Simulation summary

[r2SCAN+rVV10] Ac2INO (I-4m2, no. 119): electron density of states mass = 0.65 m_e, effective density of conduction states at 300 K = 1.3e+19 per cm³, distance to the next conduction band = 1.00 eV, hole mass = 1.7 m_e, hole density of states mass = 3.6 m_e, effective density of valence states at 300 K = 1.7e+20 per cm³
[r²SCAN] O6Sb2Sr3 (P-1, no. 2): volume = 18 Å³ per atom
[r2SCAN+U] Cl9Li2NpRb3 (P-3m1, no. 164): electrons per atom (filled shells, Rb 4p) = 6.0, band centre from the valence band top (filled shells, Rb 4p) = -9.09 eV, electrons per atom (filled shells, Np 6d) = 2.2, electrons per atom (filled shells, Np 5f) = 3.8, band centre from the valence band top (filled shells, Np 5f) = -1.13 eV, electrons per atom (filled shells, Cl 3p) = 5.6
[HSE] Zr2AgS4 (I41/amd), neutral Zr vacancy, 28-atom cell: density of states within about 0.4 eV of the Fermi level = 0.003 states/eV per atom